- Nb5Ni4P4 (I4/m): r2SCAN meta-GGA share of the equilibrium shape on {001} 2.6 %